First-principles data

We ran r²SCAN+rVV10 on Cr4 Cu1 In1 Te8 [F-43m, No. 216] and found that its Cr 3d-band center vs. EF (occupied states) is -2.46 eV, its Te 5s orbital occupancy per atom is 1.8, its Te 5s-band center vs. EF (occupied states) is -11.49 eV, its Te 5p orbital occupancy per atom is 4.5 and its Te 5p-band center vs. EF (occupied states) is -3.10 eV. When Ba2GeSbAs [P21/m] is calculated with r²SCAN+rVV10, the Sb 5s-band center vs. EF (occupied states) is -8.92 eV, the Sb 5p orbital occupancy per atom is 4.1, the Sb 5p-band center vs. EF (occupied states) is -2.11 eV, the As 4s orbital occupancy per atom is 1.7, the As 4s-band center vs. EF (occupied states) is -10.05 eV and the As 4p orbital occupancy per atom is 4.5. When Ga1 Hg3 I1 [P1, No. 1] is calculated with r²SCAN+rVV10, the I 5p-band center vs. EF (occupied states) is -2.91 eV. We ran r²SCAN+rVV10 on NiSnSe4 [C2/m] and found that its Se 4p-band center vs. EF (occupied states) is -3.29 eV. We ran r²SCAN+rVV10 on Bi3 La2 Sn1 Zn1 [P-4m2, No. 115] and found that its Sn 5s-band center vs. EF (occupied states) is -6.63 eV, its Sn 5p orbital occupancy per atom is 2.5, its Sn 5p-band center vs. EF (occupied states) is -1.84 eV, its Bi 6s orbital occupancy per atom is 1.7, its Bi 6s-band center vs. EF (occupied states) is -10.77 eV and its Bi 6p orbital occupancy per atom is 3.6. We ran r²SCAN+rVV10 on Bi1 Sb3 Te2 Y6 [C2/m, No. 12] and found that its Te 5p-band center vs. EF (occupied states) is -4.32 eV. We ran DFT-r2SCAN on In1 Ir1 Sb1 [F-43m, No. 216] and found that its Sb 5s-band center vs. EF (occupied states) is -9.87 eV, its Sb 5p orbital occupancy per atom is 3.1 and its Sb 5p-band center vs. EF (occupied states) is -4.08 eV. We ran r²SCAN+rVV10 on As1 Ba2 Ga1 Ge1 [Pmmn, No. 59] and found that its Ge 4s-band center vs. EF (occupied states) is -7.77 eV, its Ge 4p orbital occupancy per atom is 3.5, its Ge 4p-band center vs. EF (occupied states) is -1.60 eV, its As 4s orbital occupancy per atom is 1.7, its As 4s-band center vs. EF (occupied states) is -9.95 eV and its As 4p orbital occupancy per atom is 4.6. When Sb1 Se2 Sn6 Te3 [C2/m, No. 12] is calculated with r²SCAN+rVV10, the Se 4p-band center vs. EF (occupied states) is -3.28 eV. When Li3Ce2MnS6 [C2/m] is calculated with DFT-r2SCAN, the S 3p-band center vs. EF (occupied states) is -2.72 eV. When Au2 Rb2 Te4 U1 [C2/m, No. 12] is calculated with r²SCAN+rVV10, the U 5f-band center vs. EF (occupied states) is -0.77 eV, the Te 5s orbital occupancy per atom is 1.8, the Te 5s-band center vs. EF (occupied states) is -11.13 eV, the Te 5p orbital occupancy per atom is 4.6 and the Te 5p-band center vs. EF (occupied states) is -2.45 eV. When Eu1 Pt1 Sb1 [Pnma, No. 62] is calculated with DFT-r2SCAN, the Sb 5s-band center vs. EF (occupied states) is -9.96 eV, the Sb 5p orbital occupancy per atom is 3.4 and the Sb 5p-band center vs. EF (occupied states) is -3.39 eV.